According to r2SCAN+rVV10, monoclinic Ba$_{3}$AgBi$_{6}$Se$_{13}$ (P2$_{1}$/m, No. 11) has a net magnetic moment of 0.0 μB/atom.

According to r2SCANh, orthorhombic Sr$_{2}$Ti$_{3}$O$_{8}$ (Cmm2, No. 35) has a net magnetic moment of 0.0 μB/atom.

At the r2SCAN level, tetragonal MnPd$_{5}$S (P4/mmm, No. 123) shows a net magnetic moment of 0.0 μB/atom.

At the r2SCAN level, CdGa3As3Te (P63mc) shows a net magnetic moment of 0.0 μB/atom.

According to r2SCAN, tetragonal Am$_{2}$ReO$_{5}$ (I4/m, No. 87) has a net magnetic moment of 0.0 μB/atom.

According to r2SCAN+rVV10, orthorhombic SrTeSe$_{2}$ (Aea2, No. 41) has a net magnetic moment of 0.0 μB/atom.

According to r2SCAN, orthorhombic LaNi$_{5}$H$_{7}$ (Cmc2$_{1}$, No. 36) (remark: the magnetic order is undecided) has a net magnetic moment of 0.1 μB/atom.

According to r2SCAN+rVV10, VCo4Ga3 (Cmcm) has a net magnetic moment of 0.3 μB/atom.